At the r2SCAN+rVV10+SOC level, silicon substituting for germanium (Si_Ge) in Cu2 Ge2 Mg2 Y1 (R-3m, rhombohedral) (substitution level 1/14) (remark: doubtful: it includes the strain energy of another functional's geometry) shows a substitutional energy of 0.03 eV.

At the r2SCAN meta-GGA level, Mg1 Y2 Zn6 (P-3m1, trigonal) shows a zz component of the Zn electric-field-gradient tensor in its principal axis system of 2.77 ×10²¹ V/m², a ηQ(Zn) of 0.72, a Zn quadrupolar coupling magnitude of 8.18 MHz and a position of the highest-frequency peak in the zinc NQR spectrum of 2.27 MHz.

In experiments on Al2SiO5 (Pnma), the bulk modulus is 170.8 GPa (sillimanite, 298 K, adiabatic, isotropic average). At the r2SCAN+rVV10 level, sillimanite (Al2SiO5) shows a bulk elastic modulus of 176 GPa.

According to r2SCAN meta-GGA, Ir1 Ta1 Ti1 V1 (Pmmm, orthorhombic) has a worst-axis resistivity scaling figure of merit ρ0 × λ of 17.9 ×10⁻¹⁶ Ω m².

In experiments on Te (P3121), the work function is 4.8 eV (approximate value). According to DFT (PBEsol), the (0001) surface of Te (P3121) (7.9 Å film) has a WF of 4.97 eV.

At the r2SCAN meta-GGA level, Ag1 C1 Zr2 (R-3m, rhombohedral) shows a zz component of the Zr electric-field-gradient tensor in its principal axis system of 4.25 ×10²¹ V/m², a ηQ(Zr) of 0.00, a Zr quadrupolar coupling magnitude of 18.1 MHz, a position of the highest-frequency peak in the zirconium NQR spectrum of 5.42 MHz, a zz component of the Ag electric-field-gradient tensor in its principal axis system of -5.74 ×10²¹ V/m² and a ηQ(Ag) of 0.00.

According to r2SCAN meta-GGA, Ag1 Cu1 Sn1 (Cc, monoclinic) (with the lattice vectors of AgCuAl) has a density of states N(E) averaged over approximately EF ± 0.2 eV of 0.242 states/eV per atom.

According to r2SCAN meta-GGA, Ba3LaRuIrO9 (P63mc) has a closest Ru–O contact distance of 1.91 Å, a closest Ir–O contact distance of 1.95 Å, a closest La–O contact distance of 2.30 Å and a closest Ba–O contact distance of 2.80 Å.

At the r2SCAN+U level, Cd1 Fe1 O8 S2 (C2/m, monoclinic) shows a ΔEf of -1.64 eV/atom.

According to r2SCAN+rVV10, Hf0.75Si0.09Zr0.09Ta0.07O2.035 glass (remark: a learned potential made the glass) has a specific heat capacity in the harmonic approximation at 100 K of 0.122 J/g·K, a specific heat capacity in the harmonic approximation at 150 K of 0.183 J/g·K, a specific heat capacity in the harmonic approximation at 200 K of 0.231 J/g·K, a specific heat capacity in the harmonic approximation at 250 K of 0.268 J/g·K, a specific heat capacity in the harmonic approximation at 300 K of 0.295 J/g·K and a specific heat capacity in the harmonic approximation at 400 K of 0.331 J/g·K.

At the r2SCAN meta-GGA level, Bi1 La4 Sn2 (I-42d, tetragonal) shows a DOS(EF) of 0.81 per eV per atom.

At the HISS level, tellurium substituting for bromine (Te_Br) (site 2 of 2) in Br2 Ca1 H1 (P-1, triclinic) (substitution level 1/16) shows a calculated largest energy gap near the Fermi level of 3.360 eV, a calculated highest occupied to lowest unoccupied eigenvalue gap of 1.933 eV, a cell spin magnetic moment of 1 Bohr magnetons and a highest spin magnetic moment among all atomic sites of 0.650 Bohr magnetons.

At the r2SCAN meta-GGA level, Be1 Pd6 Sb2 (P-62m, hexagonal) shows a Bader volume averaged over Pd sites of 17.3 Å³, a Bader volume averaged over Be sites of 2.7 Å³ and a Bader volume averaged over Sb sites of 17.5 Å³.

At the r2SCAN meta-GGA level, Dy3 Ga2 Ni6 (Im-3m, cubic) shows a N_5d(EF) of Dy in states/(eV·Dy atom) of 0.74, a N_3d(EF) of Ni in states/(eV·Ni atom) of 0.44, a N_4s(EF) of Ga in states/(eV·Ga atom) of 0.046 and a N_4p(EF) of Ga in states/(eV·Ga atom) of 0.65.

At the r2SCAN meta-GGA level, VNi7 (P-6m2) shows a magnetic moment per atom of 0.18 μB per atom.

At the PET-OMat-S (machine-learned potential) level, PbAl4Sb4S (R3m) shows a lowest ω_opt(Γ) (< 0 if imaginary) of 19.76 cm^-1.

According to PBEsol0, HfPbO4 (I41md) has an average volume per atom of 12.9 Å³ per atom.

According to HSE06 hybrid DFT, Sr6AsN2I3 (C2/m) has a calculated band-gap energy of 2.56 eV.

According to r2SCAN+rVV10, Au1 In5 S4 Se4 (Cmm2, orthorhombic) has a magnetic moment per atom of 0.00 μB per atom.

At the r2SCAN with HSE06 band edges level, the hafnium self-interstitial (Hf_i) in cubic HfV2O7 (Pa-3, cubic) (remark: further charges may be stable) shows a number of unpaired electrons (q = +4) of 0.00, a number of unpaired electrons (q = +3) of 1, a number of unpaired electrons (q = +2) of 2 and a number of unpaired electrons (q = +1) of 3.

According to r2SCAN+rVV10, Cu1 Ge1 In1 S4 (I-4, tetragonal) has a lowest formation energy of an AB + BA antisite defect pair of 0.70 eV.

At the r2SCAN meta-GGA level, Al2 S4 Sn1 (Cccm, orthorhombic) (remark: has imaginary modes; without LO-TO splitting) shows a highest phonon wavenumber at q = 0 (without LO–TO splitting) of 511 cm^-1.

According to r2SCAN meta-GGA, Ca3 La2 O12 Sb2 Sr1 (P1, triclinic) has a K/G of 2.03, a speed of sound (longitudinal) of 6.33 km s⁻¹, a S-wave velocity VS of 3.45 km s⁻¹, a vm of 3.85 km s⁻¹, a Debye temp. of 477 K and a minimum lattice contribution to the thermal conductivity of 1.3 W m-1 K-1.

At the r2SCAN+rVV10 level, La2YBi3 (Immm) shows a density of states at the Fermi energy including spin-orbit interaction of 0.16 per eV per atom.

At the r2SCAN+rVV10 level, Ba2MnSe3 (Pnma) (at 300 K) shows a cutoff frequency for 50% of the phonon heat transport of 39 cm^-1 and a cutoff frequency for 90% of the phonon heat transport of 90 cm^-1.

At the r2SCAN with HSE06 band edges level, O vacancy in delafossite CuInO2 (R-3m) (in the growth that favours it most) (remark: further charges may be stable) shows a formation energy at the VBM for charge state 0 of 2.62 eV.

Experiment gives Cr (Im-3m) a C11 of 350 GPa (bcc), a C12 of 68 GPa (cubic, single crystal, 298 K, adiabatic) and a C44 of 99 GPa (bcc, 298 K). At the r2SCAN meta-GGA level, bcc Cr shows a C11 of 305 GPa, a C12 of 9.1 GPa and a C44 of 108 GPa.

According to r2SCAN+U+rVV10, Rb2Cu2MnCl6 (C2/m) has an average volume per atom of 25.1 Å³ per atom.

According to SevenNet-l3i5 (machine-learned potential), Cu1 Ga1 Ge2 O6 (R3, rhombohedral) (with the lattice vectors of CuGaSn2O6) has a lowest ω_opt(Γ) (< 0 if imaginary) of 67.55 cm^-1.

According to r2SCAN meta-GGA, Au6 Si1 Sn2 Sr3 (P-3m1, trigonal) has an ωp of 3.84 eV, a root-mean-square Fermi velocity of 6.51 ×10⁵ m/s, a ρ0 × λ of 23.5 ×10⁻¹⁶ Ω m², a lowest free-carrier plasma energy of 3.62 eV, a maximum plasma energy ħω_p of 3.94 eV and a resistivity–mean free path product along the best axis of 23.0 ×10⁻¹⁶ Ω m².

According to r2SCAN + spin-orbit coupling, hole transport in Cl1 O3 Pb1 V1 (Pnma, orthorhombic) has a Seebeck coefficient (1e+18 cm⁻³ doping, 900 K) of 822 μV K⁻¹, a Seebeck coefficient (1e+19 cm⁻³ doping, 900 K) of 623 μV K⁻¹, a Seebeck coefficient (1e+20 cm⁻³ doping, 900 K) of 425 μV K⁻¹ and a Seebeck coefficient (1e+21 cm⁻³ doping, 900 K) of 227 μV K⁻¹.

At the r2SCAN + spin-orbit coupling level, Al2 Ge1 Se4 (Cccm, orthorhombic) shows a magnitude of the valence-band spin splitting of 0.00 meV, a linear-in-k valence-band spin-splitting parameter of 0.00 eV Å, a conduction-electron spin splitting of 0.00 meV and a conduction-band spin-splitting constant α of 0.00 eV Å.